Calculated properties

- NbTaHf2C4 in C2/m, #12: PET-OMat-S (machine-learned potential) unit cell volume 189.8 Å³, number of formula units Z 2
- Pd3RuLa4 in Pmm2, #25: r2SCAN meta-GGA unit cell volume (Z = 1) 199.7 Å³
- GaLa5 in Cmmm, #65: PET-OMat-S (machine-learned potential) unit cell volume (Z = 2) 389.7 Å³
- NiSi in Fm-3m: PET-OMat-S (machine-learned potential) unit cell volume (8 atoms) 106.7 Å³, volume per atom 13.34 Å³
- Pt2MoWTa4 in Amm2, #38: PET-OMAD-S (machine-learned potential) unit cell volume 263.0 Å³, number of formula units Z 2
- AlMgGa4Ni6 in I4/mmm, #139: r2SCAN meta-GGA unit cell volume 291.4 Å³, number of atoms in the cell 24
- MgAs2O6 in P-31m, #162: PBEsol+D3 unit cell volume (9 atoms) 91.40 Å³
- B2NSb in C2/m, #12: rVV10 unit cell volume 213.5 Å³, number of formula units Z 4
- Co4Mo2NbHfSi4 in Pm, #6: DFT-LDA unit cell volume (12 atoms) 151.3 Å³
- Pb2AuCuGd2 in P3m1, #156: r2SCAN meta-GGA unit cell volume 144.2 Å³, number of atoms in the cell 6
- SnZrNi2 in Fm-3m, #225: r2SCAN0 unit cell volume (Z = 4) 241.4 Å³
- Eu5SiO4Cl6 in C2/c, #15: r2SCAN meta-GGA unit cell volume 1341 Å³, number of formula units Z 4
- AgNiMg2 in P4/mmm, #123: rSCAN unit cell volume (4 atoms) 63.12 Å³
- Na3Cs2H5 in C2/m, #12: r2SCAN meta-GGA unit cell volume 430.6 Å³, number of formula units Z 2
- Sn2Pb5S5Se2 in R3m, #160: MACE-MPA-0 (machine-learned potential) unit cell volume (hexagonal axes, 42 atoms) 1150 Å³
- Zr5GeTa2C2 in I4/mmm, #139: HISS unit cell volume (Z = 2) 356.2 Å³, volume per atom 17.81 Å³
- ScAlO3 in I4/mcm: MACE-MPA-0 (machine-learned potential) unit cell volume 191.4 Å³, number of formula units Z 4
- Sn2ZnSe3 in Immm, #71: DFT (PBEsol) unit cell volume (12 atoms) 284.4 Å³
- BiCdRb in P63/mmc, #194: r2SCAN meta-GGA unit cell volume 240.3 Å³, number of atoms in the cell 6, volume per atom 40.05 Å³
- HfSiC2 in Cm, #8: DFT (PBEsol) unit cell volume (16 atoms) 205.5 Å³, volume per atom 12.85 Å³
- Li2SrCaH6 in Fm-3m: r2SCAN meta-GGA unit cell volume 407.6 Å³, number of formula units Z 4, volume per atom 10.19 Å³
- AlGaS2Se in Cmc21, #36: rev-vdW-DF2 unit cell volume (Z = 4) 425.1 Å³
- BaCaGeS4 in P21/m: r2SCAN+D3(BJ)-ATM unit cell volume 352.8 Å³, number of atoms in the cell 14
- schafarzikite-type CoSb2O4: r2SCAN+U unit cell volume 435.1 Å³, number of atoms in the cell 28